Computed values

We ran DFT (r2SCAN) on Zn$_{2}$NiZr (Cmcm, No. 63) and found that its N_4d(E$_{F}$) of Zr in states/(eV·Zr atom) is 1.20, its N_3d(E$_{F}$) of Ni in states/(eV·Ni atom) is 0.38 and its N_3d(E$_{F}$) of Zn in states/(eV·Zn atom) is 0.017.